At the r2SCAN+rVV10 level, germanane (GeH) (space group #164) shows a unit cell volume of 68.56 Å³, a number of atoms in the cell of 4 and a volume per atom of 17.14 Å³. According to r2SCAN+rVV10, C8H20Cl4MoO2 (space group #14) has a conventional cell volume (Z = 2) of 702.8 Å³. At the AM05 level, MoSi2-type Au2Al (space group I4/mmm) shows a conventional cell volume (Z = 2) of 96.28 Å³. At the r2SCAN level, Nb15Mo (space group Cmmm) shows a conventional cell volume of 570.9 Å³ and a number of formula units Z of 2. According to r2SCAN+rVV10, Ag2BeSnTe4 (space group I-4) has a volume of the unit cell (Z = 2) of 476.6 Å³ and a volume per atom of 29.79 Å³. According to r2SCAN, CsAlS2 (space group #15) has a unit-cell volume (Z = 4) of 501.0 Å³. At the HSE06+D3(BJ) level, HfTeSe (space group C2/m) shows a unit-cell volume of 314.5 Å³ and a number of atoms in the cell of 12. At the r2SCAN level, TiCu4Zn5 (space group #123) shows a conventional cell volume of 130.3 Å³ and a number of atoms in the cell of 10. According to PBEsol, Al3Ga2As5 (space group Imm2) has a unit cell volume of 455.6 Å³ and a number of formula units Z of 2. At the r2SCAN+U level, Na2ScMoO4 (space group #10) shows a unit cell volume (Z = 1) of 93.28 Å³ and a volume per atom of 11.66 Å³. According to PBEsol, MgCo2Cd (space group #123) (remark: not the ground state) has a unit-cell volume (4 atoms) of 56.25 Å³ and a volume per atom of 14.06 Å³. At the PBE level, LiAg2SbI6 (space group #83) shows a volume of the conventional unit cell of 384.7 Å³, a number of formula units Z of 1 and a volume per atom of 38.47 Å³.